DFT results

At the PBEsol level, the (110) Gd2OS2 surface [P21/c] (thickness t = 10.6 Å) shows a valence band maximum below the vacuum level of 4.73 eV.

At the r2SCAN level, the (001) YAgS2 surface [P-421m] (thickness t = 4.1 Å) shows a valence band maximum below the vacuum level of 6.21 eV.

According to r2SCAN+U, the (10-10) 6H-perovskite Ba3NiRu2O9 surface (top layer a half-occupied layer of Ba2Ni2, then O, from the bulk band edges) has a valence band maximum below the vacuum level of 4.08 eV.

According to r2SCAN, the (010) BaZrO3 surface [Imma] (top layer BaO, then ZrO2, from the bulk band edges) has a valence band maximum below the vacuum level of 4.01 eV.